1. NiInGaF6 (P312): r2SCAN+U isochoric heat capacity (50 K) 52.2 J/(mol K), isochoric heat capacity (100 K) 99.9 J/(mol K), isochoric heat capacity (200 K) 163.8 J/(mol K), isochoric heat capacity (298 K) 191.7 J/(mol K), isochoric heat capacity (600 K) 215.1 J/(mol K), isochoric heat capacity (1000 K) 221.4 J/(mol K)
2. Be5Ti (P6/mmm): r2SCAN lowest optical phonon at the zone centre (negative if imaginary) 293.5 cm⁻¹, mean linear thermal expansion coefficient at 300 K 8.844 10⁻⁶/K, thermal expansion coefficient across the c axis at 300 K 8.529 10⁻⁶/K, thermal expansion coefficient along the c axis at 300 K 9.474 10⁻⁶/K, mean Grüneisen parameter at 300 K 1.196, heat capacity at constant pressure at 300 K 98.88 J/(mol K)
3. Ruddlesden–Popper La4Co3O10 (P21/c): r2SCAN energy above hull 4 meV/atom, cohesive energy 6.16 eV/atom, states at Fermi level 0.06 per eV per atom, unenhanced Sommerfeld coefficient 2.5 mJ/(mol K²), density 7.11 g/cm³
4. AgCuAl2O4 (P-6m2): r2SCAN isochoric heat capacity (50 K) 20.0 J/(mol K), isochoric heat capacity (100 K) 50.4 J/(mol K), isochoric heat capacity (200 K) 106.4 J/(mol K), isochoric heat capacity (298 K) 142.4 J/(mol K), isochoric heat capacity (600 K) 181.6 J/(mol K), isochoric heat capacity (1000 K) 192.8 J/(mol K)
5. Yb2ScSbO6 (P21/c): r2SCAN energy above hull 168 meV/atom, cohesive energy 5.68 eV/atom, states at Fermi level 0.44 per eV per atom, unenhanced Sommerfeld coefficient 10.3 mJ/(mol K²), density 8.16 g/cm³, formation energy with spin-orbit coupling -2.910 eV/atom
6. Sr2RhGa7 (P-4m2): r2SCAN energy above hull 60 meV/atom, cohesive energy 3.40 eV/atom, states at Fermi level 0.45 per eV per atom, unenhanced Sommerfeld coefficient 10.6 mJ/(mol K²), density 6.29 g/cm³
7. CaCu2Ga (P63/mmc): r2SCAN energy above hull 8 meV/atom, cohesive energy 3.48 eV/atom, states at Fermi level 0.36 per eV per atom, unenhanced Sommerfeld coefficient 3.40 mJ/(mol K²), density 5.22 g/cm³
8. Co10NiPtAl4 (Imm2): PBEsol+DMFT electronic heat capacity coefficient γ 118.54 mJ/(mol K²)